{"formula": "Ba₃MgGe₂O₈", "sg": "#147", "xc": "r2SCAN", "elastic constant (C11) [GPa]": 171, "elastic constant (C12) [GPa]": 62.7, "elastic constant (C13) [GPa]": 37.8, "elastic constant (C33) [GPa]": 203, "elastic constant (C44) [GPa]": 38.9, "elastic constant (C14) [GPa]": 0.9}